First-principles data

La2Ga3Al3 (space group Pm) / DFT-r2SCAN / volume per atom 22.0 Å³/atom
BaLa2PtO5 (space group P4/mbm) / DFT-r2SCAN / K/μ 2.49 / longitudinal elastic wave velocity (vl) 4.88 km s⁻¹ / transverse elastic wave velocity vt 2.49 km s⁻¹ / Debye sound velocity vD 2.79 km s⁻¹ / T_Debye 332 K / minimum lattice thermal conductivity κ_min 0.87 W/mK
CsTmS2 (space group R-3m), F on S's site / r²SCAN+rVV10 with HSE06 band edges (remark: 4f levels left out) / ε(+/0) − Ev 2.95 eV / Ec − ε(+/0) 0.05 eV
Ba2SrTi3O9 (space group Cmm2) / DFT-r2SCAN / electronic dielectric permittivity εel (r2SCAN meta-GGA) 5.50
BiSbTe3 (space group R3m), holes / HSE06 + SOC / thermopower at 600 K for a doping level of 1e+18 cm⁻³ 29 μV/K / thermopower at 600 K for a doping level of 1e+19 cm⁻³ 110 μV/K / thermopower at 600 K for a doping level of 1e+20 cm⁻³ 171 μV/K / thermopower at 600 K for a doping level of 1e+21 cm⁻³ 60 μV/K
CaCu2O4 (space group Pbcm) / DFT-r2SCAN / electron effective mass along c 0.55 m_0 / electron m* (∥ b) 1.9 m_0 / electron m* (∥ a) 9.6 m_0
CaAcPuO6 (space group P-31c) / DFT-r2SCAN / formation energy -3.03 eV/atom
K3At2Cl (space group P-3m1) / r²SCAN shifted to the HSE06 gap + SOC / RI (long-wavelength limit) 1.78 / electronic dielectric constant 3.17 / index of refraction at 589 nm 1.84 / long-wavelength birefringence 0.009 / birefringence at 589 nm 0.008 / constringence 17
LiYPdSi (space group F-43m) / BEEF-vdW / elastic constant C44 51.51 GPa / Poisson's ratio (Voigt–Reuss–Hill average) 0.317 / aggregate compressional wave velocity VP 5.060 km s⁻¹ / transverse elastic wave velocity in the polycrystal 2.620 km s⁻¹ / Debye temperature ΘD from the average sound velocity 340.1 K
Ni7PdSi8(0 2 -1) surface (space group P-1), treated as non-magnetic / DFT-PBEsol / WF 4.92 eV
BaFePoO6 (space group C2) / r²SCAN+U / electric field gradient Vzz at Ba -9.48 ×10²¹ V/m² / η of the EFG at Ba 0.27 / Ba NQCC (absolute value) 54.1 MHz / max. NQR freq. (Ba) 27.4 MHz / electric field gradient Vzz at Fe 0.59 ×10²¹ V/m² / η of the EFG at Fe 0.17
LaSiO3F (space group P-62c) / DFT-HSE06 / computed Eg^dir 7.44 eV / computed band gap in the presence of spin-orbit coupling 7.26 eV